DFT results

Cu2Ga2O3S in #8, in the Cu2In2SO3 lattice / PBEsol / lowest optical phonon frequency at Γ (imaginary shown as negative) -78.56 1/cm
OsP4Si4 in #1, under uniaxial strain of +3% in the [010] direction / r2SCAN / d_max from P to its first coordination shell 2.496 Å / average strain perpendicular to the loading direction -0.635 %